DFT results

K₃CeBr₇ (Cm, #8); hybrid DFT (HSE06); theoretical minimum direct band gap 1.54 eV; bandgap calculated with spin–orbit coupling (SOC) 1.45 eV
GdTmAg₂O₄ (P-3m1, #164); hybrid DFT (HSE06) (remark: 4f levels left out); theoretical minimum direct band gap 3.82 eV
MnCl2 (P-3m1); hybrid DFT (HSE06); theoretical minimum direct band gap 4.77 eV
Am₆WO₁₂ (R-3, #148); hybrid DFT (HSE06); theoretical minimum direct band gap 2.16 eV
K₂BaAm₂O₇ (I4/mmm, #139); hybrid DFT (HSE06); theoretical minimum direct band gap 2.91 eV
C₁₂H₂₂B₁₂Cl₁₂N₄ (P-1, #2); hybrid DFT (HSE06); theoretical minimum direct band gap 4.76 eV; bandgap calculated with spin–orbit coupling (SOC) 4.70 eV
NdTa₃O₉ (P2₁/m, #11); hybrid DFT (HSE06) (remark: 4f levels left out); theoretical minimum direct band gap 4.99 eV; bandgap calculated with spin–orbit coupling (SOC) 4.74 eV; theoretical Eg^dir (with SOC) 4.92 eV
MgGaTiO₄ (P4₁22, #91); hybrid DFT (HSE06); theoretical minimum direct band gap 2.54 eV